NiZn3 (P63/mmc) was studied in r2SCAN, where its unscreened intraband plasma energy equals 7.42 eV, its lowest principal unscreened plasma frequency equals 6.94 eV, its lowest plasmon energy equals 12.53 eV, its localized surface plasmon resonance quality factor −ε1/ε2 at 633 nm equals 0.60, its solar absorptance αs (opaque) equals 31 % and its visible light transmittance of a 10 nm film equals 44 %.

Within HSE06, VCu₄ (C2/m, no. 12) (remark: not the ground state) is found to have a V/N of 12.8 Å³ per atom.

KCaAcCl₆ (P3̄1c, no. 163) was studied in r²SCAN+rVV10, where its average partial charge on potassium by Bader partitioning equals 0.88 e, its average partial charge on calcium by Bader partitioning equals 1.60 e, its average partial charge on actinium by Bader partitioning equals 2.27 e and its average partial charge on chlorine by Bader partitioning equals -0.79 e.

Within r2SCAN, HfZrPd₆ (P4/mmm, no. 123) is found to have a V/N of 15.9 Å³ per atom.

EuGa₂I₆ (R3, no. 146) was studied in HSE06, where its calculated Eg (direct) equals 3.05 eV and its calculated band-gap energy (incl. SOC) equals 2.73 eV.

Within r²SCAN+rVV10, BiTeSe (C2/m, no. 12) is found to have a formation energy of -0.28 eV/atom.

Within HSE06, Li2Mn3PuS6 (C2/m) is found to have a calculated Eg (direct) of 1.22 eV.

Within r2SCAN, NiAs-type barium oxide (P6₃/mmc, no. 194) is found to have a phonon-induced slope of Eg(T) at 300 K without thermal expansion of -0.25 meV/K, a zero-point vibrational correction to the bandgap without lattice expansion of -270 meV and a vibrational correction to the static bandgap at 300 K without lattice expansion of -283 meV.

Sr₂CuAu₂ (C2/m, no. 12) was studied in r2SCAN, where its V/N equals 26.1 Å³ per atom.

LaGaSe₂ (Pm, no. 6) was studied in r²SCAN and r²SCAN+rVV10 (remark: signs depend on the cell's orientation), where its electronic term of the EO tensor element r11 equals 1.12 pm/V, its electronic term of the EO tensor element r33 equals 1.51 pm/V, its electronic term of the EO tensor element r62 equals 0.55 pm/V, its electronic term of the EO tensor element r21 equals 0.45 pm/V, its electronic term of the EO tensor element r13 equals -0.51 pm/V and its electronic term of the EO tensor element r23 equals -0.68 pm/V.

Within r²SCAN+rVV10, LiH₂SeI (Pmma, no. 51) is found to have a V/N of 20.8 Å³ per atom.

Within HSE06, the (100) Mn₃Ga₂Al₂ surface (C2/m, no. 12) (12.1 Å slab) is found to have a work function of 4.51 eV.

Interstitial Se (Seᵢ) in B3 beryllium selenide (Δμ at the growth limit of lowest defect ΔHf) was studied in r²SCAN with HSE06 band edges, where its ΔEf(q = +2) with the Fermi energy at the VBM equals 3.20 eV, its ΔEf(q = +1) with the Fermi energy at the VBM equals 3.50 eV, its ΔEf(q = 0) with the Fermi energy at the VBM equals 4.08 eV and its ΔEf(q = -2) with the Fermi energy at the VBM equals 11.60 eV.

KGaTe₂ (I4̄2d, no. 122) was studied in G0W0@r²SCAN, where its calculated G0W0 band gap equals 2.52 eV.

Within r²SCAN+SOC, electrons in the conduction band of SnIrS (P2₁/c, no. 14) (remark: The undoped crystal's own electrons and holes change the coefficient by 10 μV/K or more up to 10¹⁹ per cm³ at 600 K and up to 10²⁰ at 900 K, and the second set's often at heavier doping and lower temperature too. Those values, of which some even have their sign reversed, hang on the gap, and on giving electrons and holes the same relaxation time. r2SCAN usually makes a gap too narrow. HSE06 gives these bands a gap of 0.70 eV) is found to have a maximum power factor per unit relaxation time (PF/τ) at 300 K of 11 ×10¹⁰ W/(m K² s), a maximum power factor per unit relaxation time (PF/τ) at 600 K of 32 ×10¹⁰ W/(m K² s) and a maximum power factor per unit relaxation time (PF/τ) at 900 K of 50 ×10¹⁰ W/(m K² s).

RbCuThTe₃ (Cmcm, no. 63) was studied in r²SCAN+rVV10, where its electron mass parallel to the a-axis equals 0.43 m₀, its electron effective mass along [010] equals 1.3 m₀ and its electron effective mass along c equals 1.5 m₀.

Within r²SCAN+U, BaCoPaO₅ (C2/c, no. 15) is found to have an absolute value of eQV_zz/h at the cobalt nucleus of 159 MHz and a highest ν_NQR(Co) of 32.8 MHz.

Within PBEsol+U, Ni substituting for Mn in BaMnF4 (Cmc21) (1 in 4) (remark: not the ground state) is found to have a total magnetization of the cell of 17 μB and a maximum spin magnetic moment on a single atom of 4.686 μB.

Within r²SCAN+U, Mn₃SnO₈ (P2, no. 3) is found to have a principal component of the electric field gradient at the tin site of -5.40 ×10²¹ V/m² and a η of the EFG at Sn of 0.71.

Within r²SCAN+rVV10, Gd(OH)₂I (P2₁/m, no. 11) is found to have a DOS effective mass md* of the conduction band of 43 m₀, an effective conduction band density of states (300 K) of 7.1e+21 per cm³, an E(next same-spin CB) − E(lowest CB) of 0.00 eV, an effective mass of a hole (m*h) of 0.86 m₀, an in-plane hole effective mass of 0.60 m₀ and a density of states effective mass of holes of 1.4 m₀.

Within r2SCAN, MnFeGa₂ (I4/mmm, no. 139) is found to have a V/N of 13.5 Å³ per atom.

Y2As (Pnma) was studied in r²SCAN+rVV10 (remark: metallic, and in good metals electrons carry most of the heat), where its B/G equals 1.59, its longitudinal wave speed cL equals 4.70 km/s, its S-wave velocity VS equals 2.75 km/s, its mean acoustic wave velocity equals 3.05 km/s, its Debye temperature equals 307 K and its glass limit of κ_lat equals 0.65 W m⁻¹ K⁻¹.

Within r2SCAN, Sc₂NbRu₃ (Cmmm, no. 65) is found to have a per-atom electron population of the occupied Sc(3d) states of 1.8, an occupied Sc 3d band center relative to the Fermi level of -2.08 eV, a per-atom electron population of the occupied Nb(4d) states of 4.0, an occupied Nb 4d band center relative to the Fermi level of -2.95 eV, a per-atom electron population of the occupied Ru(4d) states of 7.4 and an occupied Ru 4d band center relative to the Fermi level of -2.28 eV.

Within r2SCAN, Cd₂Ga₂O₅ (R3m, no. 160) is found to have a magnetic moment per atom of 0.00 Bohr magnetons per atom.